Computed values

r²SCAN predicts that Zn₄La₃Sr (P4/mmm, tetragonal) has an enthalpy of formation of -0.3 eV atom⁻¹.
r²SCAN+D3(BJ) gives AgC₂N₃ (Cmcm, orthorhombic) an enthalpy of formation of 0.4 eV atom⁻¹.
GGA-PBEsol gives cubic TiBaO₃ (Pm-3m, cubic) an enthalpy of formation of -3.2 eV atom⁻¹. Measurements on TiBaO3 (P4mm) find a formation enthalpy of -3.4405 eV/atom (298 K).
OFR2 predicts that C₂Sn₅Pb (Pmm2, orthorhombic) (remark: doubtful: it includes the strain energy of another functional's geometry) has an enthalpy of formation of 0.6 eV atom⁻¹.